Calculated properties

Crystal & Space group & Method & Highest principal refractive index at 450 nm \\
\hline
ZnAl2S4 & Fd-3m & r2SCAN with the gap of HSE06, with independent particles & 2.56 \\